crystal, symmetry, functional, minimum direct gap minus fundamental gap from HSE06 with spin-orbit coupling [eV], E_g(HSE06) − E_g(HSE06+SOC) [eV]
CaGeO3 wollastonite, P-1, HSE06 with spin-orbit coupling, 0.13, 0.00